DFT results

formula  symmetry  functional  result
cubic Rh₇Zn  Fm3̄m  DFT (PBEsol)  volume of the unit cell (Z = 4) 430.7 Å³; volume per atom 13.46 Å³
wurtzite cadmium selenide  -  DFT (PBE)  volume of the unit cell (Z = 2) 120.3 Å³
trigonal KHg₂NbMo₂Te₃Se₃  P31m  r2SCAN+rVV10  volume of the unit cell 299.0 Å³; number of formula units Z 1; volume per atom 24.92 Å³
CdHg3Se3Te  Amm2  r2SCAN meta-GGA  volume of the unit cell (16 atoms) 495.1 Å³; volume per atom 30.94 Å³
Ba7SiO4(BO3)3Br  P63mc  r2SCAN+rVV10  volume of the unit cell 820.0 Å³; number of atoms in the cell 50
tetragonal Rb₂HgSnTe₄  I4̄2m  r2SCAN+rVV10  volume of the unit cell 573.0 Å³; number of atoms in the cell 16
tetragonal YNi₅Al₂  I4/mmm  r2SCAN meta-GGA  volume of the unit cell (16 atoms) 206.8 Å³; volume per atom 12.93 Å³
orthorhombic WMo₃  Immm  PET-OMAD-S (machine-learned potential)  volume of the unit cell 123.4 Å³; number of atoms in the cell 8
V3Nb3Ge2Si  P-62m  DFT (PBEsol)  volume of the unit cell (Z = 1) 134.2 Å³
hexagonal NbVN₂  P6̄  PET-MAD-S 1.6 (machine-learned potential)  volume of the unit cell 126.5 Å³; number of atoms in the cell 12
monoclinic PtPBr₂  Cm  r2SCAN+rVV10  volume of the unit cell 187.4 Å³; number of atoms in the cell 8
rock-salt HfN  Fm-3m  r2SCAN meta-GGA  volume of the unit cell (8 atoms) 91.79 Å³; volume per atom 11.47 Å³
SrCu2Te2  I4/mmm  PET-MAD-S 1.6+D3(BJ) (machine-learned potential)  volume of the unit cell 237.3 Å³; number of formula units Z 2
cubic LaPdH₃  Pm3̄m  r2SCAN meta-GGA  volume of the unit cell 56.85 Å³; number of atoms in the cell 5; volume per atom 11.37 Å³
rhombohedral HfNb₂VC₄  R3m  DFT (PBE)  volume of the unit cell (hexagonal axes) 264.0 Å³; number of atoms in the cell 24
orthorhombic ZnPbP₂  Aem2  DFT (PBEsol)  volume of the unit cell (32 atoms) 753.5 Å³
In5GaAlP7  R3m  PET-MAD-S 1.6 (machine-learned potential)  volume of the unit cell (hexagonal axes, 42 atoms) 1015 Å³
YMgMn4  F-43m  r2SCAN meta-GGA  volume of the unit cell 448.1 Å³; number of formula units Z 4
orthorhombic La₂YLuO₄Te₂  Amm2  HSE06 hybrid DFT  volume of the unit cell (Z = 2) 408.9 Å³
tetragonal YAl₄N₅  I4/m  PET-OMAD-S+D3(BJ) (machine-learned potential)  volume of the unit cell 190.0 Å³; number of atoms in the cell 20
tetragonal K₂ZnSiTe₄  I4̄2m  HSE06 hybrid DFT  volume of the unit cell (Z = 2) 520.8 Å³; volume per atom 32.55 Å³
orthorhombic KZrF₅  Immm  DFT-LDA  volume of the unit cell (Z = 2) 262.7 Å³
rhombohedral Ba₂Rh₃Pb  R3̄m  r2SCAN meta-GGA  volume of the unit cell (hexagonal axes, 18 atoms) 407.3 Å³
cubic Cs₂AgCrI₆  Fm3̄m  r2SCAN+rVV10  volume of the unit cell (40 atoms) 1512 Å³